crystal; space group; system; method; surface formation energy [J m⁻²]
PbTe; P63/mmc; (11-20) surface, 13.5 Å film; PET-OMat-S (machine-learned potential); 0.23